Simulation summary

- Na4DyPu3S8 (space group R-3m): r2SCAN VB effective density of states at 300 K 1.7e+21 cm⁻³, splitting between the top valence band and the next same-spin band 0.00 eV, energy separation between the spin-up and spin-down valence-band maxima 1.79 eV
- NpAmO5 (space group C2/c): r2SCAN VB effective density of states at 300 K 4.5e+19 cm⁻³, splitting between the top valence band and the next same-spin band 0.26 eV, energy separation between the spin-up and spin-down valence-band maxima 0.30 eV
- CsNa2WBr8 (space group P-1): r²SCAN+U+rVV10 VB effective density of states at 300 K 1.9e+20 cm⁻³, splitting between the top valence band and the next same-spin band 0.10 eV, energy separation between the spin-up and spin-down valence-band maxima 0.02 eV
- MnNpO4(OH)2 (space group P-1): r2SCAN VB effective density of states at 300 K 2.1e+19 cm⁻³, splitting between the top valence band and the next same-spin band 1.02 eV, energy separation between the spin-up and spin-down valence-band maxima 1.36 eV